| compound | symmetry | method | result |
|---|---|---|---|
| Ga5PtY3 | #189 | r2SCAN | nearest neighbours (Ga–Ga) 2.70 Å; nearest neighbours (Pt–Ga) 2.70 Å; nearest neighbours (Y–Pt) 2.89 Å |
| ScCoIr2B | P4/mmm | r2SCAN | nearest neighbours (Co–B) 1.99 Å; nearest neighbours (Ir–B) 2.05 Å; nearest neighbours (Sc–Ir) 2.85 Å |
| AlCuMg30O32 | #123 | r2SCAN | nearest neighbours (Al–O) 1.85 Å; nearest neighbours (Mg–O) 2.02 Å; nearest neighbours (Cu–O) 2.18 Å |
| Ni6Pr3Si2 | #229 | r2SCAN | nearest neighbours (Ni–Si) 2.45 Å; nearest neighbours (Pr–Ni) 2.88 Å |
| In2La5Se2 | #64 | r2SCAN+rVV10 | nearest neighbours (In–In) 2.88 Å; nearest neighbours (La–Se) 3.05 Å |
| Ca2Pt2Al3Sn | Cm | r2SCAN | nearest neighbours (Pt–Al) 2.51 Å; nearest neighbours (Pt–Sn) 2.72 Å; nearest neighbours (Ca–Pt) 2.89 Å |
| As2NiZr3 | #62 | r2SCAN | nearest neighbours (Ni–As) 2.32 Å; nearest neighbours (Zr–Ni) 2.70 Å; nearest neighbours (Zr–As) 2.75 Å |
| K2Np2S6V | #12 | r2SCAN+rVV10 | nearest neighbours (V–S) 2.55 Å; nearest neighbours (Np–S) 2.70 Å; nearest neighbours (K–S) 3.15 Å |
| P5Sc6 | #12 | r2SCAN | nearest neighbours (Sc–P) 2.57 Å |
| Al2SbY5 | #140 | r2SCAN | nearest neighbours (Al–Al) 2.85 Å; nearest neighbours (Y–Al) 3.07 Å; nearest neighbours (Y–Sb) 3.31 Å |
| Cu4LaO8Sr2 | #65 | r2SCAN | nearest neighbours (Cu–O) 1.80 Å; nearest neighbours (La–O) 2.50 Å; nearest neighbours (Sr–O) 2.73 Å |
| Ca3LaGa2 | Pmc21 | r2SCAN | nearest neighbours (Ca–Ga) 3.07 Å; nearest neighbours (La–Ga) 3.17 Å |
| B2BiCa3Pd9 | #164 | r2SCAN | nearest neighbours (Pd–B) 2.05 Å; nearest neighbours (Pd–Bi) 2.75 Å; nearest neighbours (Ca–Pd) 2.93 Å |
| BaK2Se4Zn2 | #12 | r2SCAN+rVV10 | nearest neighbours (Zn–Se) 2.39 Å; nearest neighbours (Ba–Se) 3.20 Å; nearest neighbours (K–Se) 3.37 Å |
| BCl4La4 | #12 | r2SCAN+rVV10 | nearest neighbours (La–B) 2.66 Å; nearest neighbours (La–Cl) 2.93 Å |
| LaYC | P3m1 | r2SCAN+rVV10 | nearest neighbours (Y–C) 2.46 Å; nearest neighbours (La–C) 2.59 Å |
| Ag2In5Mg4 | #10 | r2SCAN | nearest neighbours (Ag–Ag) 2.82 Å; nearest neighbours (Mg–Ag) 2.86 Å; nearest neighbours (Ag–In) 2.88 Å; nearest neighbours (Mg–In) 3.06 Å |
| CsCl-type FK | - | r2SCAN | nearest neighbours (K–F) 2.75 Å |
| MnCuP | Pnma | r2SCAN | nearest neighbours (Cu–P) 2.33 Å; nearest neighbours (Mn–P) 2.44 Å |
| Mg7Zr | #139 | r2SCAN | nearest neighbours (Mg–Mg) 3.08 Å; nearest neighbours (Mg–Zr) 3.13 Å |
| TaNbSe4 | C2/m | r2SCAN+rVV10 | nearest neighbours (Ta–Se) 2.59 Å; nearest neighbours (Nb–Se) 2.60 Å |
| IrLa4S2Te | #10 | r2SCAN+rVV10 | nearest neighbours (La–Ir) 2.87 Å; nearest neighbours (La–S) 2.90 Å; nearest neighbours (La–Te) 3.15 Å |
| F12FeSb2 | #2 | r2SCAN+U+rVV10 | nearest neighbours (Sb–F) 1.85 Å; nearest neighbours (Fe–F) 2.05 Å |
| BeMgO2 | #33 | r2SCAN | nearest neighbours (Be–O) 1.63 Å; nearest neighbours (Mg–O) 1.93 Å |
| Au5Al3 | P4/mmm | r2SCAN | nearest neighbours (Au–Al) 2.71 Å; nearest neighbours (Au–Au) 2.72 Å |
| In4Se3 | Pnnm | r2SCAN+rVV10 | nearest neighbours (In–Se) 2.64 Å; nearest neighbours (In–In) 2.77 Å |
| SbSnV6 | #200 | r2SCAN | nearest neighbours (V–V) 2.43 Å; nearest neighbours (V–Sb) 2.74 Å; nearest neighbours (V–Sn) 2.76 Å |
| Al2Bi2Ga2O9 | #55 | r2SCAN | nearest neighbours (Ga–O) 1.81 Å; nearest neighbours (Al–O) 1.87 Å; nearest neighbours (Bi–O) 2.13 Å |
| alpha-AlNaO2 | #166 | r2SCAN | nearest neighbours (Al–O) 1.93 Å; nearest neighbours (Na–O) 2.33 Å |
| Cl3CuRb | #15 | r2SCAN | nearest neighbours (Cu–Cl) 2.28 Å; nearest neighbours (Rb–Cl) 3.35 Å |
| C11H12FIN4O3 | #1 | r2SCAN+rVV10 | nearest neighbours (H–O) 0.97 Å; nearest neighbours (H–N) 1.01 Å; nearest neighbours (C–H) 1.08 Å; nearest neighbours (C–N) 1.33 Å; nearest neighbours (C–C) 1.37 Å; nearest neighbours (C–F) 1.41 Å |
| C13H15Fe2O6PS2 | #2 | r2SCAN+rVV10 | nearest neighbours (H–C) 1.09 Å; nearest neighbours (C–O) 1.15 Å; nearest neighbours (Fe–C) 1.73 Å; nearest neighbours (C–P) 1.81 Å; nearest neighbours (C–S) 1.86 Å |